Within r2SCAN+rVV10 with HSE06 band edges, the chlorine vacancy (V_Cl) in TaI2Cl3 [No. 2] (Wyckoff position 2i (0.27, 0.0, 0.25)) (remark: further charges may be stable) is found to have a zero-phonon line for hole capture in charge state 0 of 1.64 eV, a lattice reorganization energy λ (h⁺ capture, initial q = 0) of 0.20 eV, an average phonon energy ⟨ħω⟩ for hole trapping at a defect of charge 0 of 28 meV, a classical barrier ΔEb for non-radiative hole capture in the 0 charge state of 2.61 eV, a luminescence band maximum for radiative capture of a hole by the defect with charge 0 of 1.44 eV and an emission bandwidth at 300 K for hole capture by a center of charge 0 of 0.25 eV. The oxygen vacancy (Vac_O) in Ba3(VO)2(PO4)4 [No. 2] (Wyckoff position 2i (0.47, 0.02, 0.19)) was studied in r2SCAN with HSE06 band edges (remark: further charges may be stable), where its zero-phonon line for hole capture in charge state +1 equals 1.70 eV, its lattice reorganization energy λ (h⁺ capture, initial q = +1) equals 0.91 eV, its average phonon energy ⟨ħω⟩ for hole trapping at a defect of charge +1 equals 87 meV, its lower limit of the Huang-Rhys parameter for hole capture at q = +1 equals 10.5, its classical barrier ΔEb for non-radiative hole capture in the +1 charge state equals 0.17 eV and its luminescence band maximum for radiative capture of a hole by the defect with charge +1 equals 0.79 eV. Molybdenum incorporated on the indium sublattice (Mo_In) in bixbyite In2O3 [No. 206] (Wyckoff 24d, x = 0.28, y = 0, z = 0.25) was studied in DFT-HSE06 (remark: further charges may be stable), where its zero-phonon line for hole capture in charge state +2 equals 1.59 eV, its lattice reorganization energy λ (h⁺ capture, initial q = +2) equals 0.96 eV, its average phonon energy ⟨ħω⟩ for hole trapping at a defect of charge +2 equals 72 meV, its lower limit of the Huang-Rhys parameter for hole capture at q = +2 equals 13.4 and its classical barrier ΔEb for non-radiative hole capture in the +2 charge state equals 0.10 eV. The antimony vacancy (V_Sb) in ordered Ba1.5Sr1.5SbN [No. 194] (Wyckoff position 2a (0, 0, 0)) was studied in r2SCAN+rVV10 with HSE06 band edges (remark: further charges may be stable), where its no-phonon line energy for electron trapping by the defect in charge state +2 equals 0.72 eV, its reorganisation energy λ for electron capture by a centre of charge +2 equals 0.23 eV, its average phonon energy for electron capture in charge state +2 equals 29 meV, its HR factor S, lower limit (e⁻ capture, charge state +2) equals 7.9, its classical barrier for nonradiative electron capture in the +2 charge state equals 0.25 eV and its peak photon energy emitted if electron capture by the +2 charge state is radiative equals 0.48 eV.